{"compound": "Al1 Li1 Pt2", "space_group": "P4/mmm, #123", "method": "the RPA on a reaction (on r²SCAN's orbitals, with some energies from r²SCAN)", "remark": "from its rivals", "RPA energy release (−ΔE) for the N2 uptake reaction [eV per molecule]": 1.62}
{"compound": "Sn2 Y1 Zn1", "space_group": "P4/nmm, #129", "method": "the RPA on a reaction (on r²SCAN's orbitals, with some energies from r²SCAN)", "remark": "from its rivals", "RPA energy release (−ΔE) for the N2 uptake reaction [eV per molecule]": 2.99}